First-principles data

HSE06 hybrid DFT gives monoclinic MnAlPa2O8 in C2/m, no. 12 a computed Eg^dir of 3.47 eV and a computed band gap with SOC of 3.28 eV.